Hg4ZnS4Se (space group R3m)
functional: HISS
calculated band-gap energy: 1.09 eV

In8RhCa2 (space group P4/mmm, tetragonal)
functional: r2SCAN
CIELAB lightness: 90
CIE 1976 a* coordinate: -3
b* value: 3
C* value in CIELAB color space: 4

BiSn3Rh4Ba2 (space group P-4m2, tetragonal)
functional: r2SCAN
average Bader volume per Ba atom: 25.3 Å3
average Bader volume per Rh atom: 23.4 Å3
average Bader volume per Sn atom: 22.7 Å3
average Bader volume per Bi atom: 25.4 Å3

C8H18BBr2NO2 (space group P-1, triclinic)
functional: r2SCAN+rVV10
electron effective mass m_e* at 12° to [011]: 4.7 mₑ
electron effective mass at 16° from the a axis: 30 mₑ
electron effective mass m_e* at 13° to [11−1]: 42 mₑ

BaAg4Sn (space group F-43m)
functional: r2SCAN
localized surface plasmon resonance quality factor −ε_1/ε_2 at 633 nm: 0.39
solar absorptance of an opaque sample: 35 %
visible light transmission (VLT) through a 10 nm film: 18 %
interband ε_2 averaged over 800–2500 nm: 44

TiCe2Na3S6 (space group C2/m, monoclinic)
functional: r2SCAN
E_hull: 50 meV/atom
cohesive energy: 4.68 eV atom⁻¹
ρ_calc: 3.56 g/cm^3

Ni3Tl2S4 (space group Fmmm, orthorhombic)
functional: r2SCAN shifted to the HSE06 gap
calculated E_onset − E_g: 0.60 eV
threshold energy for direct absorption of 10 per micrometer: 2.04 eV
589 nm absorption coefficient due to k-conserving transitions: 12 per μm
photovoltaic efficiency limit of a 0.5 μm film from direct optical transitions: 17.5 %

CdCu2SiSe2S2 (space group C2, monoclinic)
functional: r2SCAN
calculated smallest direct gap: 1.07 eV

TiCu3LiSe4 (space group P-43m, cubic)
functional: r2SCAN
hydrostatic pressure coefficient of the energy gap: 1.6 meV/GPa
calculated bandgap volume deformation potential α_V: -0.08 eV
calculated a_V (lowest direct gap): -0.56 eV
B: 49.1 GPa

Co3O7P (space group R3m, rhombohedral)
functional: r2SCAN+U and HSE06
remark: has imaginary modes
high-frequency dielectric constant: 5.09
refractive index: 2.26
birefringence magnitude: 0.227
reflectivity below the band gap: 0.149
electronic polarizability volume: 16.9 Å³ per formula unit
highest polar LO phonon frequency: 1158 cm-1

InBiNa2O4 (space group P2/m, monoclinic)
functional: HSE06
calculated band-gap energy: 2.85 eV

tungsten triselenide (space group Im-3, cubic)
functional: HSE06
E_form: -0.12 eV atom⁻¹

ThKRbBr6 (space group P-31c, trigonal)
functional: r2SCAN+rVV10
E_hull: 46 meV/atom
cohesive energy: 3.86 eV atom⁻¹
ρ_calc: 3.74 g/cm^3
ΔH_f (incl. SOC): -1.972 eV atom⁻¹

NiHfSi3 (space group Cmmm, orthorhombic)
functional: r2SCAN
partial DOS of Hf 5d states at E_F per eV and Hf atom: 0.34
partial DOS of Ni 3d states at E_F per eV and Ni atom: 0.11
partial DOS of Si 3p states at E_F per eV and Si atom: 0.099

GaY4Se3(001) slab (space group I4/mmm, tetragonal)
functional: r2SCAN
E_surf: 0.70 J m⁻²

zinc-blende silicon carbide
functional: PBEsol
E_form: -0.26 eV atom⁻¹
experiment: formation enthalpy = -65.3 kJ/mol (cubic, beta, 298.15 K)